{"formula": "Cs6AlSb3", "sg": "P21/m", "xc": "r²SCAN+rVV10", "conventional cell volume (Z = 2) [Å³]": 870.4, "volume per atom [Å³]": 43.52}
{"formula": "rhombohedral Zn2HgMg2S5", "sg": "No. 160", "xc": "PBEsol", "unit-cell volume (hexagonal axes) [Å³]": 650.6, "number of atoms in the cell": 30, "volume per atom [Å³]": 21.69}
{"formula": "tetragonal SiS2", "sg": "No. 140", "xc": "r²SCAN+D4", "volume of the unit cell (Z = 4) [Å³]": 315.6}
{"formula": "monoclinic WNb3Ta2", "sg": "No. 8", "xc": "optPBE-vdW", "conventional cell volume [Å³]": 214.3, "number of atoms in the cell": 12}
{"formula": "monoclinic TiZrNb2S4Se4", "sg": "No. 12", "xc": "r²SCAN+D3(BJ)-ATM", "volume of the unit cell [Å³]": 520.2, "number of formula units Z": 2}
{"formula": "zinc-blende Sn0.5Ge0.5", "xc": "PBEsol", "volume of the conventional unit cell (8 atoms) [Å³]": 228.3}
{"formula": "orthorhombic In4N2PAs", "sg": "No. 25", "xc": "r2SCAN", "volume of the conventional unit cell (Z = 1) [Å³]": 166.1}
{"formula": "cubic Ge7C", "sg": "No. 215", "xc": "GFN1-xTB (tight binding)", "volume of the conventional unit cell (Z = 1) [Å³]": 170.1}
{"formula": "cubic VGaBa2O6", "sg": "No. 225", "xc": "r2SCAN", "volume of the unit cell (40 atoms) [Å³]": 492.5}
{"formula": "NiAs-type ScTe", "sg": "No. 194", "xc": "HSE06", "cell volume V [Å³]": 101.4, "number of formula units Z": 2}
{"formula": "trigonal Sc3GeS2", "sg": "No. 164", "xc": "HSE06", "unit cell volume [Å³]": 112.7, "number of atoms in the cell": 6, "volume per atom [Å³]": 18.79}
{"formula": "hexagonal WTa4N5", "sg": "No. 187", "xc": "r2SCAN", "volume of the conventional unit cell [Å³]": 107.0, "number of formula units Z": 1}